First-principles data

cubic perovskite KUO₃ by r2SCAN+U -> magnitude of the U spin magnetic moment with spin-orbit coupling 0.87 μ_B
RbCaSbBr₆ (P312, trigonal) by r2SCAN+rVV10 -> NN Sb–Br separation 2.82 angstrom, NN Ca–Br separation 2.88 angstrom, NN Rb–Br separation 3.37 angstrom
La₂TiRh₃Ge₄ (P4̄m2, tetragonal) by r2SCAN meta-GGA -> real part ε_1 of the complex permittivity for 633 nm light -2.7, imaginary dielectric function ε_2(633 nm) 15
TaMo5 (P-3m1), (10-10) surface, 15.5 Å film by HSE06 hybrid DFT -> vacuum work function 4.01 eV
Ni3SnN (Pm-3m), -3% biaxial strain in the (111) plane by r2SCAN meta-GGA -> frequency of the lowest Γ-point optical mode (negative values denote imaginary frequencies) -78.57 cm-1
BaCaTe2 (P63/mmc) by r2SCAN+rVV10 -> Ca quadrupolar coupling constant C_Q (absolute value) 0.252 MHz, Ca NQR frequency ν_NQR (highest line) 0.054 MHz, V_zz(Te) -1.39 ×10²¹ V/m², EFG asymmetry (Te) 0.00
Sr₂Ag₂Ge (C2/m, monoclinic) by r2SCAN meta-GGA -> bare intraband plasma frequency ħω_p 2.13 eV, lowest of the three principal unscreened plasma energies 1.06 eV, lowest plasmon energy ħω_pl 9.82 eV, plasmonic quality factor −ε_1/ε_2 at 633 nm 0.20, solar absorptance at zero transmittance 46 %, VLT (10 nm film) 37 %
C₄H₁₀Cl₂N₆O₄Zn (P2₁/c, monoclinic), pressurized to 4 GPa by DFT (PBEsol) -> total (electronic + ionic) dielectric constant 5.8
TiP2 (Pnma) by r2SCAN meta-GGA -> real part ε_1 of the complex permittivity for 633 nm light 18, imaginary dielectric function ε_2(633 nm) 20
Immm V₃B₄(110) on top of R3̄m BaNiF₆(112̄0) by r2SCAN+rVV10 with HSE06 band edges (remark: this method failed a lab check: a barrier's change between two metals on one substrate) -> n-type Schottky barrier 0.48 eV, p-type Schottky barrier 3.50 eV
Ti₂Pt₂InBi (I4̄2d, tetragonal) by r2SCAN+SOC (remark: The undoped crystal's own electrons and holes change the coefficient by 10 μV/K or more up to 10¹⁸ per cm³ at 600 K and up to 10¹⁹ at 900 K, and the second set's often at heavier doping and lower temperature too. Those values hang on the gap, and on giving electrons and holes the same relaxation time) -> Seebeck coefficient at zero doping and 600 K with 1/τ(E) ∝ DOS(E) 463 uV/K, Seebeck coefficient at zero doping and 900 K with 1/τ(E) ∝ DOS(E) 352 uV/K
zinc blende SnC by DFT (PBEsol) -> v_t (polycrystal) 3.596 km s⁻¹, Debye temperature from elastic constants 471.2 K
α-Zn2V2O7 (C2/c), N on O's site, site 8f at 0.22 0.27 0.36 by HSE06 hybrid DFT -> (+/0) thermodynamic transition level above the valence band edge 0.84 eV, (+/0) thermodynamic transition level below the conduction band edge 3.19 eV, (0/−) thermodynamic transition level above the valence band edge 1.87 eV, (0/−) thermodynamic transition level below the conduction band edge 2.16 eV
K₃La₃SnS₈ (R3̄m, rhombohedral) by r2SCAN+SOC -> spin splitting of the valence band 0.00 meV, valence-band spin-splitting strength α_v 0.00 eV Å, conduction-electron spin splitting 0.00 meV, conduction band spin splitting parameter α_c 0.00 eV Å
Sr₂PbO₄ (Pbam, orthorhombic), holes in the valence band by HSE06+SOC -> thermoelectric power (TEP) at 300 K with doping of 1e+18 per cubic centimetre 673 uV/K, thermoelectric power (TEP) at 300 K with doping of 1e+19 per cubic centimetre 475 uV/K, thermoelectric power (TEP) at 300 K with doping of 1e+20 per cubic centimetre 282 uV/K, thermoelectric power (TEP) at 300 K with doping of 1e+21 per cubic centimetre 111 uV/K
La₃Zn₂Si (Cmmm, orthorhombic) by DFT (PBEsol) -> frequency of the lowest Γ-point optical mode (negative values denote imaginary frequencies) 24.68 cm-1, λ_ep 0.789, electronic mean free path ℓ at 300 K 2.321 nm